Compound; Symmetry; System; Theory; Result
barium gold boride BaAu₃B₂; P6/mmm, hexagonal; -; DFT (PBEsol); "density of states within about 0.2 eV of the Fermi energy 0.374 states/eV per atom; Hill-averaged shear modulus GH 53.53 GPa; isotropic Young's modulus in the Voigt–Reuss–Hill (VRH) scheme 142.2 GPa; elastic constant C11 202.0 GPa; elastic constant C12 104.2 GPa; elastic constant C13 103.2 GPa"
Ta₃GeSi₅; C2, monoclinic; -; DFT (PBEsol); density of states within about 0.2 eV of the Fermi energy 0.345 states/eV per atom
Ti3Pd2Zn; P4mm; -; DFT (PBEsol); "density of states within about 0.2 eV of the Fermi energy 0.841 states/eV per atom; spin polarization near the Fermi level -8.92 %; Hill-averaged shear modulus GH 46.91 GPa; isotropic Young's modulus in the Voigt–Reuss–Hill (VRH) scheme 127.4 GPa; elastic constant C11 187.4 GPa; elastic constant C12 126.2 GPa"
iridium palladium silicide IrPdSi₂; P2₁/m, monoclinic; (0 1 0) slab, 8.8 Å thick layer; mBEEF; density of states within about 0.2 eV of the Fermi energy 0.452 states/eV per atom